DFT results

Within r2SCAN with HSE06 band edges, a substitutional Te impurity at the As site in B6As [R-3m, no. 166] (remark: further charges may be stable) is found to have a zero-phonon line energy E_ZPL for capture of a hole by the defect with charge 0 of 2.80 eV, a relaxation energy for hole capture in charge state 0 of 0.27 eV, an average phonon energy ⟨ħω⟩ for hole trapping at a defect of charge 0 of 44 meV, a lower bound on the Huang–Rhys factor S for hole capture in charge state 0 of 6.2, a classical barrier ΔEb for non-radiative hole capture in the 0 charge state of 5.87 eV and an Eem (radiative h⁺ capture, initial charge 0) of 2.52 eV.

Within r2SCAN+rVV10 with HSE06 band edges, a substitutional Ag impurity at the Cd site in hexagonal CsCdBr3 is found to have a no-phonon line energy for electron trapping by the defect in charge state 0 of 2.76 eV, a reorganization energy for electron capture by the q = 0 defect of 0.86 eV, a mean phonon energy Eph for capture of an electron by the 0 charge state of 15 meV, a lower-bound Huang-Rhys factor for capture of an electron by the defect with charge 0 of 56.9, a classical electron capture barrier for charge state 0 of 1.05 eV and a photoluminescence peak energy for radiative recombination of a conduction-band electron with the defect in charge state 0 of 1.90 eV.

Within r2SCAN with HSE06 band edges, interstitial O in MgSn2O5 [Cmcm] is found to have a no-phonon line energy for electron trapping by the defect in charge state +1 of 2.52 eV, a reorganization energy for electron capture by the q = +1 defect of 1.81 eV, a mean phonon energy Eph for capture of an electron by the +1 charge state of 71 meV, a lower-bound Huang-Rhys factor for capture of an electron by the defect with charge +1 of 25.6 and a classical electron capture barrier for charge state +1 of 0.07 eV.

A Se self-interstitial in Cd4TeSe3 [P-43m, no. 215] was studied in HSE06 hybrid DFT, where its no-phonon line energy for electron trapping by the defect in charge state +1 equals 1.21 eV, its reorganization energy for electron capture by the q = +1 defect equals 0.34 eV, its mean phonon energy Eph for capture of an electron by the +1 charge state equals 23 meV, its lower-bound Huang-Rhys factor for capture of an electron by the defect with charge +1 equals 14.8, its classical electron capture barrier for charge state +1 equals 0.57 eV and its photoluminescence peak energy for radiative recombination of a conduction-band electron with the defect in charge state +1 equals 0.87 eV.

Within r2SCAN with HSE06 band edges, a Tb self-interstitial in fergusonite TbTaO4 (remark: further charges may be stable) is found to have a zero-phonon line energy E_ZPL for capture of a hole by the defect with charge +2 of 3.71 eV, a relaxation energy for hole capture in charge state +2 of 0.64 eV, an average phonon energy ⟨ħω⟩ for hole trapping at a defect of charge +2 of 61 meV, a lower bound on the Huang–Rhys factor S for hole capture in charge state +2 of 10.5, a classical barrier ΔEb for non-radiative hole capture in the +2 charge state of 3.71 eV and an Eem (radiative h⁺ capture, initial charge +2) of 3.07 eV.

Within r2SCAN+rVV10 with HSE06 band edges, a missing Te atom in Cd4TeSeS2 [I-42m, no. 121] (remark: further charges may be stable) is found to have a no-phonon line energy for electron trapping by the defect in charge state +1 of 1.07 eV, a reorganization energy for electron capture by the q = +1 defect of 0.75 eV, a mean phonon energy Eph for capture of an electron by the +1 charge state of 13 meV, a lower-bound Huang-Rhys factor for capture of an electron by the defect with charge +1 of 56.3 and a classical electron capture barrier for charge state +1 of 0.04 eV.

An O self-interstitial in K2AgSb3O9 [Pn-3, no. 201] was studied in r2SCAN with HSE06 band edges (remark: further charges may be stable), where its no-phonon line energy for electron trapping by the defect in charge state 0 equals 1.64 eV, its reorganization energy for electron capture by the q = 0 defect equals 0.97 eV, its photoluminescence peak energy for radiative recombination of a conduction-band electron with the defect in charge state 0 equals 0.66 eV and its PL FWHM (300 K, electron capture, initial charge 0) equals 0.59 eV.

Within r2SCAN with HSE06 band edges, a missing Sn atom in ZnSnAsP [I212121, no. 24] is found to have a no-phonon line energy for electron trapping by the defect in charge state +2 of 0.91 eV, a reorganization energy for electron capture by the q = +2 defect of 0.20 eV, a photoluminescence peak energy for radiative recombination of a conduction-band electron with the defect in charge state +2 of 0.71 eV and a PL FWHM (300 K, electron capture, initial charge +2) of 0.25 eV.

An interstitial Ag atom in monoclinic HfO2 [P21/c, no. 14] was studied in r2SCAN with HSE06 band edges (remark: further charges may be stable), where its no-phonon line energy for electron trapping by the defect in charge state +2 equals 4.10 eV, its reorganization energy for electron capture by the q = +2 defect equals 1.33 eV, its photoluminescence peak energy for radiative recombination of a conduction-band electron with the defect in charge state +2 equals 2.77 eV and its PL FWHM (300 K, electron capture, initial charge +2) equals 0.72 eV.

Within r2SCAN with HSE06 band edges, interstitial Y in RbYO2 [R-3m] (remark: further charges may be stable) is found to have a zero-phonon line energy E_ZPL for capture of a hole by the defect with charge +1 of 3.61 eV, a relaxation energy for hole capture in charge state +1 of 0.66 eV, an average phonon energy ⟨ħω⟩ for hole trapping at a defect of charge +1 of 53 meV, a classical barrier ΔEb for non-radiative hole capture in the +1 charge state of 3.31 eV, an Eem (radiative h⁺ capture, initial charge +1) of 2.95 eV and a PL band width W(300 K) for hole capture by the +1 state of 0.50 eV.

Within r2SCAN+rVV10 with HSE06 band edges, antisite K on the Dy sublattice in KDyS2 [R-3m, no. 166] (remark: further charges may be stable) is found to have a no-phonon line energy for electron trapping by the defect in charge state -1 of 2.26 eV, a reorganization energy for electron capture by the q = -1 defect of 0.53 eV, a mean phonon energy Eph for capture of an electron by the -1 charge state of 23 meV, a lower-bound Huang-Rhys factor for capture of an electron by the defect with charge -1 of 23.3, a classical electron capture barrier for charge state -1 of 1.41 eV and a photoluminescence peak energy for radiative recombination of a conduction-band electron with the defect in charge state -1 of 1.73 eV.

A substitutional Sb impurity at the Ge site in Cu2CdGeSe2S2 [C2, no. 5] was studied in r2SCAN with HSE06 band edges, where its zero-phonon line energy E_ZPL for capture of a hole by the defect with charge 0 equals 0.79 eV, its relaxation energy for hole capture in charge state 0 equals 0.22 eV, its average phonon energy ⟨ħω⟩ for hole trapping at a defect of charge 0 equals 22 meV, its lower bound on the Huang–Rhys factor S for hole capture in charge state 0 equals 10.0, its classical barrier ΔEb for non-radiative hole capture in the 0 charge state equals 0.36 eV and its Eem (radiative h⁺ capture, initial charge 0) equals 0.57 eV.

Be vacancy in MgBeSe2 [I-42d] was studied in r2SCAN with HSE06 band edges, where its no-phonon line energy for electron trapping by the defect in charge state -1 equals 1.77 eV, its reorganization energy for electron capture by the q = -1 defect equals 0.45 eV, its mean phonon energy Eph for capture of an electron by the -1 charge state equals 39 meV, its lower-bound Huang-Rhys factor for capture of an electron by the defect with charge -1 equals 11.7, its classical electron capture barrier for charge state -1 equals 0.96 eV and its photoluminescence peak energy for radiative recombination of a conduction-band electron with the defect in charge state -1 equals 1.32 eV.

A missing N atom in Ca4(CN2)N2 [Pnma, no. 62] (site 4c at 0.5 0.25 0.62) was studied in r2SCAN with HSE06 band edges (remark: further charges may be stable), where its no-phonon line energy for electron trapping by the defect in charge state +2 equals 1.62 eV, its reorganization energy for electron capture by the q = +2 defect equals 0.47 eV, its mean phonon energy Eph for capture of an electron by the +2 charge state equals 54 meV, its lower-bound Huang-Rhys factor for capture of an electron by the defect with charge +2 equals 8.6 and its photoluminescence peak energy for radiative recombination of a conduction-band electron with the defect in charge state +2 equals 1.15 eV.

A substitutional As impurity at the Se site in AgGaP2Se6 [P-31c, no. 163] was studied in r2SCAN+rVV10 with HSE06 band edges, where its zero-phonon line energy E_ZPL for capture of a hole by the defect with charge -1 equals 0.84 eV, its relaxation energy for hole capture in charge state -1 equals 0.22 eV, its average phonon energy ⟨ħω⟩ for hole trapping at a defect of charge -1 equals 23 meV, its lower bound on the Huang–Rhys factor S for hole capture in charge state -1 equals 9.6, its classical barrier ΔEb for non-radiative hole capture in the -1 charge state equals 0.42 eV and its Eem (radiative h⁺ capture, initial charge -1) equals 0.61 eV.

A N self-interstitial in CdCN2 [R-3m, no. 166] was studied in r2SCAN with HSE06 band edges, where its zero-phonon line energy E_ZPL for capture of a hole by the defect with charge -1 equals 1.94 eV, its relaxation energy for hole capture in charge state -1 equals 1.09 eV, its average phonon energy ⟨ħω⟩ for hole trapping at a defect of charge -1 equals 82 meV, its classical barrier ΔEb for non-radiative hole capture in the -1 charge state equals 0.17 eV, its Eem (radiative h⁺ capture, initial charge -1) equals 0.86 eV and its PL band width W(300 K) for hole capture by the -1 state equals 0.73 eV.

Within r2SCAN+rVV10 with HSE06 band edges, interstitial Ga in Ga2Te3 [Cc] is found to have a no-phonon line energy for electron trapping by the defect in charge state +3 of 0.84 eV, a reorganization energy for electron capture by the q = +3 defect of 0.18 eV, a mean phonon energy Eph for capture of an electron by the +3 charge state of 14 meV, a lower-bound Huang-Rhys factor for capture of an electron by the defect with charge +3 of 13.3, a classical electron capture barrier for charge state +3 of 0.59 eV and a photoluminescence peak energy for radiative recombination of a conduction-band electron with the defect in charge state +3 of 0.65 eV.

A substitutional Cl impurity at the O site in aragonite-type BaCO3 (site 4c at 0.09 0.25 0.6) was studied in r2SCAN with HSE06 band edges, where its no-phonon line energy for electron trapping by the defect in charge state +1 equals 3.34 eV and its classical electron capture barrier for charge state +1 equals 0.04 eV.

A substitutional Cl impurity at the Se site in GaSe [P-6m2, no. 187] (site 2g at 0 0 0.35) was studied in r2SCAN+rVV10 with HSE06 band edges, where its zero-phonon line energy E_ZPL for capture of a hole by the defect with charge 0 equals 1.12 eV, its relaxation energy for hole capture in charge state 0 equals 0.66 eV, its average phonon energy ⟨ħω⟩ for hole trapping at a defect of charge 0 equals 15 meV, its lower bound on the Huang–Rhys factor S for hole capture in charge state 0 equals 44.8, its classical barrier ΔEb for non-radiative hole capture in the 0 charge state equals 0.08 eV and its Eem (radiative h⁺ capture, initial charge 0) equals 0.46 eV.

A substitutional Fe impurity at the Li site in LiSi2N3 [Cmc21, no. 36] was studied in r2SCAN with HSE06 band edges, where its zero-phonon line energy E_ZPL for capture of a hole by the defect with charge 0 equals 3.78 eV, its relaxation energy for hole capture in charge state 0 equals 0.66 eV, its average phonon energy ⟨ħω⟩ for hole trapping at a defect of charge 0 equals 85 meV, its lower bound on the Huang–Rhys factor S for hole capture in charge state 0 equals 7.8, its classical barrier ΔEb for non-radiative hole capture in the 0 charge state equals 3.71 eV and its Eem (radiative h⁺ capture, initial charge 0) equals 3.13 eV.

Within r2SCAN+rVV10 with HSE06 band edges, a substitutional Mn impurity at the Mg site in Mg2TeSe [P3m1, no. 156] (site 1b at 1/3 2/3 0.46) is found to have a no-phonon line energy for electron trapping by the defect in charge state +1 of 2.45 eV, a reorganization energy for electron capture by the q = +1 defect of 0.24 eV, a mean phonon energy Eph for capture of an electron by the +1 charge state of 29 meV and a photoluminescence peak energy for radiative recombination of a conduction-band electron with the defect in charge state +1 of 2.22 eV.

A substitutional N impurity at the O site in La2Si2O7 [C2/m, no. 12] (site 2c at 0 0 0.5) was studied in r2SCAN with HSE06 band edges, where its no-phonon line energy for electron trapping by the defect in charge state 0 equals 3.84 eV, its reorganization energy for electron capture by the q = 0 defect equals 1.27 eV, its mean phonon energy Eph for capture of an electron by the 0 charge state equals 77 meV, its lower-bound Huang-Rhys factor for capture of an electron by the defect with charge 0 equals 16.6 and its photoluminescence peak energy for radiative recombination of a conduction-band electron with the defect in charge state 0 equals 2.57 eV.

Within r2SCAN with HSE06 band edges, antisite Si on the Mg sublattice in Na2MgSi5O12 pyroxene (remark: further charges may be stable) is found to have a zero-phonon line energy E_ZPL for capture of a hole by the defect with charge +1 of 4.31 eV, a relaxation energy for hole capture in charge state +1 of 2.33 eV, an average phonon energy ⟨ħω⟩ for hole trapping at a defect of charge +1 of 62 meV, a lower bound on the Huang–Rhys factor S for hole capture in charge state +1 of 37.9, a classical barrier ΔEb for non-radiative hole capture in the +1 charge state of 0.42 eV and an Eem (radiative h⁺ capture, initial charge +1) of 1.97 eV.

A substitutional Li impurity at the Sr site in Sr4SbAsO [I4mm, no. 107] (site 4b at 0 0.5 0.16) was studied in r2SCAN+rVV10 with HSE06 band edges (remark: further charges may be stable), where its no-phonon line energy for electron trapping by the defect in charge state 0 equals 1.59 eV, its reorganization energy for electron capture by the q = 0 defect equals 0.36 eV, its mean phonon energy Eph for capture of an electron by the 0 charge state equals 25 meV, its lower-bound Huang-Rhys factor for capture of an electron by the defect with charge 0 equals 14.4, its classical electron capture barrier for charge state 0 equals 1.03 eV and its photoluminescence peak energy for radiative recombination of a conduction-band electron with the defect in charge state 0 equals 1.22 eV.

A substitutional Si impurity at the B site in Sr6YAl(BO3)6 [R-3, no. 148] was studied in r2SCAN with HSE06 band edges, where its zero-phonon line energy E_ZPL for capture of a hole by the defect with charge -1 equals 4.35 eV, its relaxation energy for hole capture in charge state -1 equals 1.63 eV, its average phonon energy ⟨ħω⟩ for hole trapping at a defect of charge -1 equals 78 meV, its lower bound on the Huang–Rhys factor S for hole capture in charge state -1 equals 21.0, its classical barrier ΔEb for non-radiative hole capture in the -1 charge state equals 1.13 eV and its Eem (radiative h⁺ capture, initial charge -1) equals 2.72 eV.

Within r2SCAN with HSE06 band edges, Ni on Sn's site in Ag2ZnSnS4 [I-42m] is found to have a zero-phonon line energy E_ZPL for capture of a hole by the defect with charge -1 of 0.68 eV, a relaxation energy for hole capture in charge state -1 of 0.10 eV, an Eem (radiative h⁺ capture, initial charge -1) of 0.58 eV and a PL band width W(300 K) for hole capture by the -1 state of 0.17 eV.

A substitutional Li impurity at the Ca site in SrCaTeSe [R3m, no. 160] was studied in r2SCAN+rVV10 with HSE06 band edges (remark: further charges may be stable), where its no-phonon line energy for electron trapping by the defect in charge state 0 equals 2.10 eV.

In vacancy in In7GaP8 [F-43m] (site 4a at 0 0 0) was studied in r2SCAN+rVV10 with HSE06 band edges (remark: further charges may be stable), where its zero-phonon line energy E_ZPL for capture of a hole by the defect with charge -3 equals 0.81 eV.

Within r2SCAN+rVV10 with HSE06 band edges, a substitutional Se impurity at the P site in CuP10 [P-1, no. 2] (site 2i at 0.25 0.91 0.55) is found to have a zero-phonon line energy E_ZPL for capture of a hole by the defect with charge 0 of 1.22 eV, a relaxation energy for hole capture in charge state 0 of 0.40 eV, an average phonon energy ⟨ħω⟩ for hole trapping at a defect of charge 0 of 25 meV, a lower bound on the Huang–Rhys factor S for hole capture in charge state 0 of 16.0, a classical barrier ΔEb for non-radiative hole capture in the 0 charge state of 0.41 eV and an Eem (radiative h⁺ capture, initial charge 0) of 0.82 eV.

Within r2SCAN with HSE06 band edges, Li on Ca's site in CaGe2O5 [P-1] (remark: further charges may be stable) is found to have a no-phonon line energy for electron trapping by the defect in charge state 0 of 3.21 eV, a reorganization energy for electron capture by the q = 0 defect of 1.21 eV, a mean phonon energy Eph for capture of an electron by the 0 charge state of 61 meV, a lower-bound Huang-Rhys factor for capture of an electron by the defect with charge 0 of 19.6, a classical electron capture barrier for charge state 0 of 0.83 eV and a photoluminescence peak energy for radiative recombination of a conduction-band electron with the defect in charge state 0 of 2.00 eV.

Within r2SCAN+rVV10 with HSE06 band edges, a substitutional Mg impurity at the Dy site in RbDyS2 [R-3m, no. 166] is found to have a no-phonon line energy for electron trapping by the defect in charge state 0 of 2.57 eV, a reorganization energy for electron capture by the q = 0 defect of 0.82 eV, a mean phonon energy Eph for capture of an electron by the 0 charge state of 25 meV, a lower-bound Huang-Rhys factor for capture of an electron by the defect with charge 0 of 32.2, a classical electron capture barrier for charge state 0 of 0.94 eV and a photoluminescence peak energy for radiative recombination of a conduction-band electron with the defect in charge state 0 of 1.76 eV.

A substitutional N impurity at the S site in GeAsS [Pnna, no. 52] was studied in r2SCAN+rVV10 with HSE06 band edges, where its no-phonon line energy for electron trapping by the defect in charge state 0 equals 1.70 eV, its reorganization energy for electron capture by the q = 0 defect equals 0.32 eV, its mean phonon energy Eph for capture of an electron by the 0 charge state equals 34 meV, its lower-bound Huang-Rhys factor for capture of an electron by the defect with charge 0 equals 9.4, its classical electron capture barrier for charge state 0 equals 1.45 eV and its photoluminescence peak energy for radiative recombination of a conduction-band electron with the defect in charge state 0 equals 1.37 eV.